First-principles data

CuLi₂As (#216); r2SCAN+rVV10; conventional cell volume 206.9 Å³; number of atoms in the cell 16
AuOCl (#148); r2SCAN+rVV10; unit cell volume (hexagonal axes) 1025 Å³; number of atoms in the cell 54; volume per atom 18.99 Å³
Zr₂Zn₃O₇ (#36); DFT-r2SCAN; volume of the unit cell (48 atoms) 550.1 Å³
HfThBr8 (I-4m2); DFT-PBEsol; unit-cell volume 580.6 Å³; number of formula units Z 2; volume per atom 29.03 Å³
Cu₃Ge (#221); DFT-PBEsol; cell volume 49.07 Å³; number of atoms in the cell 4
NiCu2Al6 (I4/mmm); DFT-r2SCAN; unit cell volume 277.4 Å³; number of atoms in the cell 18
YOBr (#129); r2SCAN+D4; unit-cell volume 122.9 Å³; number of atoms in the cell 6; volume per atom 20.48 Å³
SnMg₂S₂Te (#156); DFT-PBEsol; unit cell volume 132.8 Å³; number of atoms in the cell 6; volume per atom 22.13 Å³
SnAg₂Se₂Te (#36); DFT-r2SCAN; cell volume V (24 atoms) 713.5 Å³
CsCOF₃ (#14); r2SCAN+rVV10; unit cell volume 409.2 Å³; number of atoms in the cell 24; volume per atom 17.05 Å³
CoBaO₂ (#152); r2SCAN+U+rVV10; volume of the unit cell 199.3 Å³; number of atoms in the cell 12
Cd₂MgCl₆ (#12); rVV10; cell volume V (Z = 2) 439.3 Å³
ZnTi₃O (#63); DFT-r2SCAN; unit cell volume 267.8 Å³; number of formula units Z 4
AgPt₃Pd (#15); DFT-r2SCAN; volume of the unit cell (Z = 4) 309.9 Å³; volume per atom 15.49 Å³
Mn9Ga7 (P4mm); DFT-r2SCAN; unit cell volume 225.9 Å³; number of formula units Z 1; volume per atom 14.12 Å³
NaBaCaGaS4 (I-4); DFT-r2SCAN; conventional cell volume (16 atoms) 408.8 Å³; volume per atom 25.55 Å³
FeLuSi (#62); DFT-HSE06; unit cell volume (Z = 4) 188.5 Å³
Cu2NiSn (F-43m); DFT-PBE; unit cell volume (Z = 4) 223.7 Å³
Co₆MgGe₆ (#191); MACE-MPA-0 (machine-learned potential); unit cell volume 171.5 Å³; number of formula units Z 1
ReMoS₃Se (#10); r2SCAN+D3(BJ); unit cell volume (Z = 2) 220.4 Å³
Be₂GeO₄ (#122); PBE0; unit cell volume 241.9 Å³; number of atoms in the cell 28
simple cubic Bi; DFT-PBE; volume of the unit cell 35.64 Å³; number of atoms in the cell 1
Ga₇P₂As₃Sb₂ (#160); DFT-PBEsol; unit cell volume (hexagonal axes) 988.4 Å³; number of atoms in the cell 42
FeMg₇Si₄O₁₆ (#2); r2SCAN+U; volume of the unit cell (Z = 1) 291.5 Å³
tetragonal KN3 (I4/mcm); r2SCAN+rVV10; cell volume 252.5 Å³; number of formula units Z 4
Mn₂MgSe₃ (#63); PET-OMat-S (machine-learned potential); conventional cell volume (24 atoms) 492.9 Å³
LiNaB₂O₄ (#2); DFT-r2SCAN; volume of the conventional unit cell 162.4 Å³; number of formula units Z 2; volume per atom 10.15 Å³
Cd₃Mn₃O₈ (#12); DFT-PBEsol; volume of the conventional unit cell (Z = 2) 334.8 Å³
Mg₂HfB₆ (#166); DFT-PBEsol; volume of the unit cell (hexagonal axes) 259.2 Å³; number of atoms in the cell 27
Be₅B₂F₁₆ (#5); DFT-r2SCAN; cell volume V 511.1 Å³; number of formula units Z 2; volume per atom 11.11 Å³
AuIr₃Hf₄ (#6); SevenNet-l3i5 (machine-learned potential); cell volume (8 atoms) 148.4 Å³
GaAgMg₂SeS₃ (#8); DFT-r2SCAN; cell volume V 365.8 Å³; number of atoms in the cell 16; volume per atom 22.86 Å³